Calculated properties

According to MACE-MPA-0 (machine-learned potential), AgPd (space group P21/m, monoclinic) has a volume of the conventional unit cell of 67.00 Å³ and a number of formula units Z of 2.

According to PET-MAD-S 1.6+D3(BJ) (machine-learned potential), Te4Sb3AsI4 (space group Cm) has a cell volume V of 864.6 Å³ and a number of atoms in the cell of 24.

According to HSE, TaLa2SbO8 (space group Cm, monoclinic) has a conventional cell volume (Z = 2) of 326.9 Å³ and a volume per atom of 13.62 Å³.

According to GGA-PBEsol, BaNaP (space group F-43m, cubic) has a volume of the conventional unit cell of 382.7 Å³ and a number of formula units Z of 4.

At the GGA-PBEsol level, HfZr3O8 (space group Pmmm, orthorhombic) shows a unit cell volume of 129.2 Å³ and a number of formula units Z of 1.

At the DFT-LDA level, Sc2C (discandium carbide) (space group P-3m1, trigonal) shows a unit cell volume (Z = 1) of 51.06 Å³ and a volume per atom of 17.02 Å³.

At the optPBE-vdW level, Bi2Pt2LaBa (space group P-3m1, trigonal) shows a cell volume of 178.8 Å³ and a number of formula units Z of 1.

According to GGA-PBE, Cu4KAsS4 (space group P21, monoclinic) has a conventional cell volume of 400.6 Å³, a number of formula units Z of 2 and a volume per atom of 20.03 Å³.